DFT results

At the hybrid DFT (HSE06) level, orthorhombic AgCu4Mg3Zn (space group No. 42) shows a calculated band gap of 0.0 eV. According to hybrid DFT (HSE06), monoclinic RhSbSe4 (space group No. 12) has a calculated band gap of 0.3 eV. At the GW (G0W0 from r2SCAN) level, triclinic C8H9NO (space group No. 2) shows a calculated band gap of 6.0 eV. At the r2SCANh level, trigonal In6P4AsSb (space group No. 156) (under biaxial strain of -2% in the (0001) plane) shows a calculated band gap of 0.2 eV. At the DD-PBE0 level, monoclinic KNa2POS3 (space group No. 8) (at 0.5 GPa) shows a calculated band gap of 5.5 eV. According to DFT (r2SCAN), rhombohedral Mg3Ag4Ga (space group No. 166) has a calculated band gap of 0.0 eV. At the DFT (r2SCAN) level, monoclinic Ba3Pb2Be4Ti4O17 (space group No. 5) shows a calculated band gap of 2.7 eV. According to hybrid DFT (HSE06), triclinic TlCaCo2Cl8 (space group No. 2) has a calculated band gap of 0.3 eV. According to N12-SX, the triclinic Na3LiWO5 (1 1 0) surface (space group No. 2) (film thickness 8.7 Å) has a calculated band gap of 4.9 eV. According to HSE12s, tetragonal MgSc2Ir (space group No. 123) (under biaxial strain of +0.5% in the (110) plane) has a calculated band gap of 0.0 eV. At the SCAN level, Cs2MoCl5 (space group P4/mmm) (remark: not the ground state) shows a calculated band gap of 1.1 eV. At the hybrid DFT (HSE06) level, Li2SnF6 (space group P42/mnm) shows a calculated band gap of 7.7 eV. According to hybrid DFT (HSE06), monoclinic BaSc(AsO4)2 (space group No. 12) has a calculated band gap of 2.6 eV. According to DFT (LDA), cubic CrMn2Si (space group No. 225) has a calculated band gap of 0.0 eV. According to evGW0, orthorhombic SiSe (space group No. 36) has a calculated band gap of 1.4 eV. At the DFT (r2SCAN) level, orthorhombic Sr6ZnGa2 (space group No. 71) shows a calculated band gap of 0.0 eV.